Calculated properties

crystal & symmetry & theory & result \\
\hline
P2Ir2O7 & Fd-3m & MACE-MPA-0 (machine-learned potential) & volume of the conventional unit cell (88 atoms) 946.5 Å³; volume per atom 10.76 Å³ \\
Rb2Ni(H2P2O7)2·2H2O & P-1 & r²SCAN+U & cell volume (Z = 1) 365.5 Å³ \\
Zn16Sn15TeO48 & P1 & r²SCANh & volume of the conventional unit cell (80 atoms) 896.8 Å³ \\
Pb4SSe2Te & R3m & GGA-PBE & cell volume (hexagonal axes) 732.6 Å³; number of formula units Z 3 \\